Ta1 Zn16 (space group Cmcm, #63) by r2SCAN meta-GGA -> average volume per atom 14 Å³/atom
K1 O7 Sb1 Zn4 (space group P63mc, #186), absolute temperature 300 K by r2SCAN meta-GGA -> median phonon MFP for thermal transport 28 nm, median group velocity v_g of the heat carriers 2.9 km s⁻¹, τ_median of heat-conducting phonons 10 ps